paramontroseite VO2 in Pnma by PBEsol+DMFT → electronic heat capacity coefficient γ 27.483 mJ/(mol K²)
RuB in P-6m2 by PBEsol+DMFT → electronic heat capacity coefficient γ 1.370 mJ/(mol K²)
rhombohedral Ga3NiZr2 in R-3m by PBEsol+DMFT → electronic heat capacity coefficient γ 15.420 mJ/(mol K²)
V2Sn3S2Se8 in P3m1 by PBEsol+DMFT → electronic heat capacity coefficient γ 110.28 mJ/(mol K²)
cubic AlCo3 in Fm-3m by PBEsol+DMFT → electronic heat capacity coefficient γ 93.12 mJ/(mol K²)
monoclinic Ni4Pt5 in C2/m by PBEsol+DMFT → electronic heat capacity coefficient γ 64.107 mJ/(mol K²)
hexagonal Mo2HfWS8 in P-6m2 by PBEsol+DMFT → electronic heat capacity coefficient γ 2.16 mJ/(mol K²)
YNi2In4 in I4/mmm by PBEsol+DMFT → electronic heat capacity coefficient γ 11.172 mJ/(mol K²)
tetragonal Ru2Si3 in I4/mmm by PBEsol+DMFT → electronic heat capacity coefficient γ 19.520 mJ/(mol K²)
B2 GaRh in Pm-3m by PBEsol+DMFT → electronic heat capacity coefficient γ 1.580 mJ/(mol K²)
tetragonal Co8W3Ti in P-4m2 by PBEsol+DMFT → electronic heat capacity coefficient γ 80.32 mJ/(mol K²)
monoclinic CoCa3C4 in C2/m, (100)-plane biaxial strain: +0.5% by PBEsol+DMFT → electronic heat capacity coefficient γ 18.352 mJ/(mol K²)
tetragonal Cr8V3Ti in P-4m2 by PBEsol+DMFT → electronic heat capacity coefficient γ 33.35 mJ/(mol K²)
full-Heusler GaRu2Ti by PBEsol+DMFT → electronic heat capacity coefficient γ 9.220 mJ/(mol K²)
TiCoIrAl in P4222 by PBEsol+DMFT → electronic heat capacity coefficient γ 18.996 mJ/(mol K²)
cubic Ti2MgO4, (111)-plane biaxial strain: -1.2% by PBEsol+DMFT → electronic heat capacity coefficient γ 20.076 mJ/(mol K²)
rhombohedral PtMo3SeS3Te4 in R3m by PBEsol+DMFT → electronic heat capacity coefficient γ 6.98 mJ/(mol K²)
Mg3Co4Si4 in I-43m by PBEsol+DMFT → electronic heat capacity coefficient γ 11.81 mJ/(mol K²)
rhombohedral CrNb2ZrC4 in R3m by PBEsol+DMFT → electronic heat capacity coefficient γ 33.808 mJ/(mol K²)
orthorhombic CoCu4Ru3 in Amm2, fixed Ru3Rh4Co cell by PBEsol+DMFT → electronic heat capacity coefficient γ 61.000 mJ/(mol K²)
ZrW2MoN2 in P4mm, (110) surface, 6.4 Å film by PBEsol+DMFT → electronic heat capacity coefficient γ 10.602 mJ/(mol K²)
rhombohedral ordered NbAs0.5P0.5 in R3m by PBEsol+DMFT → electronic heat capacity coefficient γ 4.260 mJ/(mol K²)
orthorhombic ordered VS0.5Se1.5 in Pmn21 by PBEsol+DMFT → electronic heat capacity coefficient γ 15.102 mJ/(mol K²)
CoCu2Al in R3m, (11-20) surface, 3.9 Å film by PBEsol+DMFT → electronic heat capacity coefficient γ 35.596 mJ/(mol K²)
tetragonal Sn2Ru in I4/mcm by PBEsol+DMFT → electronic heat capacity coefficient γ 4.863 mJ/(mol K²)
orthorhombic MoVP2 in Pmc21 by PBEsol+DMFT → electronic heat capacity coefficient γ 7.312 mJ/(mol K²)
CsCl-type CoSi in Pm-3m by PBEsol+DMFT → electronic heat capacity coefficient γ 6.608 mJ/(mol K²); vs experiment: CoSi (B20, P213): Sommerfeld coefficient = 1.1 mJ/(mol K²)
tetragonal AlFe5Ti4(110) slab in P4/mmm, 4.1 Å thin film by PBEsol+DMFT → electronic heat capacity coefficient γ 100.6 mJ/(mol K²)
tetragonal TiScMg in P4/nmm, fixed MgScZr cell by PBEsol+DMFT → electronic heat capacity coefficient γ 11.127 mJ/(mol K²)
MoCr2Ge in Ama2 by PBEsol+DMFT → electronic heat capacity coefficient γ 8.736 mJ/(mol K²)
tetragonal Ga3Ru2 in I4/mmm by PBEsol+DMFT → electronic heat capacity coefficient γ 4.580 mJ/(mol K²)
tetragonal Zr2Fe in I4/mcm by PBEsol+DMFT → electronic heat capacity coefficient γ 7.512 mJ/(mol K²)